According to r2SCAN with independent particles and HSE06's gap, Na6Te5 in R-3m (gap: HSE06, wavelength: 589, thickness: 500) has a spread of the absorption onset energy E_onset between polarisations of 0.80 eV, a photovoltaic efficiency limit for an absorber thickness of 500 nm of 12.7 % and an IPA optical dielectric constant of 8.82.
At the r2SCAN with independent particles and HSE06's gap level, Nb4CaBaO8 in P21/m (gap: HSE06, wavelength: 589, thickness: 500) shows a spread of the absorption onset energy E_onset between polarisations of 0.23 eV, an absorption coefficient at 589 nm of 7.60 per μm, a photovoltaic efficiency limit for an absorber thickness of 500 nm of 26.2 % and an IPA optical dielectric constant of 7.65.
At the r2SCAN+rVV10 with independent particles and G0W0's gap level, Zn4SbPI2 in I-4 (gap: G0W0, wavelength: 1550, thickness: 500) shows a spread of the absorption onset energy E_onset between polarisations of 0.21 eV, an absorption coefficient at 1550 nm of 0.00 per μm, a photovoltaic efficiency limit for an absorber thickness of 500 nm of 9.0 % and an IPA optical dielectric constant of 6.64.